Computed values

At the DFT-r2SCAN level, tetragonal LiAc₂CuO₂Se₂ [P4̄m2] shows a unit cell volume (8 atoms) of 158.3 Å³ and a volume per atom of 19.79 Å³.
According to DFT-PBEsol, monoclinic InAl₂GaAs₂Sb₂ [Pm] has a unit cell volume (8 atoms) of 216.3 Å³.